Calculated properties

compound	space group	method	remark	result
SnGeSi2O8	Immm	rigid-ion Morse (force field)	-	unit cell volume 227.5 Å³; number of formula units Z 2
Ta4SbSe	P4mm	r2SCAN	-	unit cell volume (6 atoms) 120.0 Å³
CoAg2GeSe4	Pmn21	r2SCAN	not the ground state	conventional cell volume (16 atoms) 390.5 Å³; volume per atom 24.40 Å³
Zr6CAs	R-3	HSE06	-	unit cell volume (hexagonal axes, Z = 3) 483.9 Å³
TiZrSb	I4/mmm	r2SCAN	-	unit cell volume (12 atoms) 248.0 Å³
Cs2AgHoCl6	Fm-3m	r2SCAN+rVV10	-	unit cell volume 1190 Å³; number of formula units Z 4; volume per atom 29.74 Å³
Ru2TaMg	Fm-3m	PET-OMat-S (machine-learned potential)	-	cell volume V 245.7 Å³; number of atoms in the cell 16; volume per atom 15.35 Å³
ordered NiGa0.5Al0.5	P4/mmm	PET-MAD-S 1.6 (machine-learned potential)	-	conventional cell volume 47.25 Å³; number of atoms in the cell 4
scandium tantalate	C2/m	BEEF-vdW	-	volume of the conventional unit cell 338.5 Å³; number of formula units Z 4; volume per atom 14.11 Å³
Ge7Sn	Cm	GFN1-xTB (tight binding)	-	volume of the conventional unit cell 402.8 Å³; number of atoms in the cell 16
SrCuO2	P42/mmc	r2SCAN+U	-	volume of the conventional unit cell (8 atoms) 109.0 Å³
tin	I4/mmm	PBE	-	conventional cell volume 311.6 Å³; number of atoms in the cell 8; volume per atom 38.95 Å³
Pt3NiSr2SiGe3	P-4m2	MACE-MPA-0 (machine-learned potential)	-	volume of the conventional unit cell (Z = 1) 193.1 Å³; volume per atom 19.31 Å³
Sc6O3N2	C2/m	PBEsol	-	unit cell volume (22 atoms) 264.1 Å³
GeSiO4	P2221	AM05	-	unit cell volume 189.3 Å³; number of atoms in the cell 12
Mn3Li4O8	R-3m	r2SCAN+U	-	cell volume V (hexagonal axes, 45 atoms) 415.4 Å³
Al3Ir2Ba2	C2/m	r2SCAN	-	unit cell volume (14 atoms) 327.7 Å³; volume per atom 23.41 Å³
NiPtMn2	P4/mmm	RPBE	not the ground state; doubtful: it relaxed to a cell whose proportions differ from the given one's by over 8%	unit cell volume 57.59 Å³; number of atoms in the cell 4; volume per atom 14.40 Å³
LiSr2CuAs2	Pmmn	r2SCAN+rVV10	-	unit cell volume 272.3 Å³; number of formula units Z 2; volume per atom 22.69 Å³
NbTa2Ge6	C222	PBE	-	unit cell volume 295.1 Å³; number of formula units Z 2
Sn2ZnHgSb4	I-4	r2SCAN	-	unit cell volume 531.1 Å³; number of atoms in the cell 16
WHf2N3	I4/mmm	PBEsol	-	volume of the conventional unit cell 131.3 Å³; number of atoms in the cell 12
SnV2TaS8	P2/m	r2SCAN+D3(BJ)	-	conventional cell volume (Z = 1) 238.3 Å³
Ti2SrPbO6	P4/mmm	PBEsol	-	cell volume V (Z = 1) 119.5 Å³
PdTeS	P-1	r2SCAN+rVV10	-	volume of the unit cell 139.5 Å³; number of atoms in the cell 6; volume per atom 23.25 Å³
Au3Ta2	P4/nmm	MACE-MPA-0 (machine-learned potential)	-	unit-cell volume (10 atoms) 175.7 Å³; volume per atom 17.57 Å³
ZnCu2GeTe2S2	C2	HSE06+D3	-	unit cell volume (Z = 2) 348.0 Å³
NpNiSr2S5	Cmc21	r2SCAN	-	unit cell volume 854.3 Å³; number of formula units Z 4
tin monoxide	I41/a	PBE	-	unit cell volume 708.5 Å³; number of atoms in the cell 32
Al2Cr	P6/mmm	OFR2	-	unit-cell volume (3 atoms) 40.17 Å³
antifluorite potassium sulfide	-	vdW-DF3-opt2	-	cell volume V 395.2 Å³; number of formula units Z 4
Al2CaSi2	P-3m1	r2SCAN	-	volume of the conventional unit cell (5 atoms) 105.3 Å³